DFT results

Within r2SCAN, tetragonal Fe1 Ge4 La2 Pt3 (P-4m2) is found to have a DOS(E_F) (with SOC) of 0.44 per eV per atom.